{"formula": "B2 HfRu", "sg": "Pm-3m", "xc": "DFT-PBEsol", "unit-cell volume (2 atoms) [Å³]": 33.06}
{"formula": "rhombohedral Pb₃Cd₂S₃Te₂", "sg": "R3m", "xc": "MACE-MPA-0 (machine-learned potential)", "conventional cell volume (hexagonal axes) [Å³]": 827.0, "number of atoms in the cell": 30}
{"formula": "orthorhombic Li₃Lu₂ScPt₃Si₃", "sg": "Imm2", "xc": "DFT-HSE06", "unit-cell volume [Å³]": 371.9, "number of formula units Z": 2}
{"formula": "rhombohedral Er₃Pt₄", "sg": "R-3", "xc": "DFT-r2SCAN", "unit cell volume (hexagonal axes) [Å³]": 829.1, "number of atoms in the cell": 42}
{"formula": "trigonal Sr₂PbSe₃", "sg": "P-3m1", "xc": "MS0", "unit cell volume [Å³]": 184.3, "number of atoms in the cell": 6}
{"formula": "cubic Mg₃ZnSe₄", "sg": "P-43m", "xc": "rev-vdW-DF2", "conventional cell volume [Å³]": 210.1, "number of formula units Z": 1}
{"formula": "SiGe5O12", "sg": "Cm", "xc": "rigid-ion Morse (force field)", "cell volume V [Å³]": 516.7, "number of atoms in the cell": 36}
{"formula": "tetragonal PrPdSi₃", "sg": "I4mm", "xc": "DFT-r2SCAN", "unit cell volume [Å³]": 181.0, "number of formula units Z": 2}
{"formula": "rhombohedral SnGeSe₂", "sg": "R3m", "xc": "vdW-DF-cx", "unit cell volume (hexagonal axes) [Å³]": 291.6, "number of formula units Z": 3}
{"formula": "monoclinic InAlGa₃PAs₄", "sg": "Cm", "xc": "DFT-r2SCAN", "unit-cell volume (20 atoms) [Å³]": 466.3, "volume per atom [Å³]": 23.31}
{"formula": "Co4InAs3", "sg": "Imm2", "xc": "r2SCAN+rVV10", "volume of the conventional unit cell [Å³]": 221.8, "number of formula units Z": 2}
{"formula": "orthorhombic K₂Mg₃GeP₄", "sg": "C222", "xc": "DFT-PBEsol", "cell volume V [Å³]": 481.7, "number of atoms in the cell": 20}
{"formula": "orthorhombic LaPtSi₂", "sg": "Cmcm", "xc": "DFT-r2SCAN", "unit cell volume (16 atoms) [Å³]": 315.0}
{"formula": "cubic TiV₂Mo", "sg": "Fm-3m", "xc": "DFT-PBEsol", "conventional cell volume (16 atoms) [Å³]": 227.6}
{"formula": "hexagonal Pd₃Al", "sg": "P6₃/mmc", "xc": "DFT-PBEsol", "unit-cell volume (Z = 2) [Å³]": 114.3}
{"formula": "trigonal Hg₃Zn₃Se₅Te", "sg": "P3m1", "xc": "SevenNet-0 (machine-learned potential)", "volume of the unit cell [Å³]": 338.3, "number of formula units Z": 1}
{"formula": "orthorhombic Cs₂BeSnTe₄", "sg": "Fddd", "xc": "r2SCAN+rVV10", "unit cell volume [Å³]": 2582, "number of formula units Z": 8}
{"formula": "tetragonal NaCuSe", "sg": "P4/nmm", "xc": "MACE-MPA-0 (machine-learned potential)", "unit cell volume (Z = 2) [Å³]": 115.8, "volume per atom [Å³]": 19.30}
{"formula": "rhombohedral TlSbTe₂", "sg": "R-3m", "xc": "DFT-r2SCAN", "cell volume V (hexagonal axes) [Å³]": 410.9, "number of formula units Z": 3}
{"formula": "zincblende AlP", "sg": "F-43m", "xc": "PBE+D3", "unit cell volume [Å³]": 164.3, "number of atoms in the cell": 8}
{"formula": "rhombohedral Mn₅O₈", "sg": "R-3m", "xc": "DFT-r2SCAN", "volume of the conventional unit cell (hexagonal axes) [Å³]": 404.0, "number of formula units Z": 3, "volume per atom [Å³]": 10.36}
{"formula": "monoclinic BaCu(TeO₃)₂", "sg": "C2/c", "xc": "DFT-r2SCAN", "unit-cell volume [Å³]": 714.0, "number of atoms in the cell": 40}
{"formula": "tetragonal Tl₆SI₄", "sg": "P4/mnc", "xc": "r2SCAN+rVV10", "cell volume [Å³]": 802.1, "number of formula units Z": 2}
{"formula": "monoclinic TaNbS₄", "sg": "C2/m", "xc": "rev-vdW-DF2", "unit cell volume (24 atoms) [Å³]": 455.6}
{"formula": "orthorhombic Hf₆MnAu₂", "sg": "Pmc2₁", "xc": "DFT-r2SCAN", "cell volume V (18 atoms) [Å³]": 355.9}
{"formula": "In3As2Sb", "sg": "Cmc21", "xc": "DFT-PBEsol", "conventional cell volume [Å³]": 725.7, "number of formula units Z": 4}
{"formula": "Sr3LaCoO6", "sg": "R-3c", "xc": "PBE+U", "unit cell volume (hexagonal axes, Z = 6) [Å³]": 972.2}
{"formula": "monoclinic V₂MoO₈", "sg": "C2/m", "xc": "PET-OMAD-S (machine-learned potential)", "cell volume (22 atoms) [Å³]": 273.1}
{"formula": "NaLi3Zn2I8", "sg": "P-4", "xc": "r2SCAN+rVV10", "conventional cell volume [Å³]": 506.4, "number of formula units Z": 1, "volume per atom [Å³]": 36.17}
{"formula": "NbWO5", "sg": "I4mm", "xc": "PET-OMAD-S (machine-learned potential)", "conventional cell volume (Z = 2) [Å³]": 256.3, "volume per atom [Å³]": 18.31}
{"formula": "rhombohedral PbSnPSb", "sg": "R3m", "xc": "DFT (LDA)", "unit cell volume (hexagonal axes) [Å³]": 375.2, "number of atoms in the cell": 12}
{"formula": "triclinic K₂TlBiI₄Br₂", "sg": "P1", "xc": "DFT-r2SCAN", "cell volume (10 atoms) [Å³]": 449.3}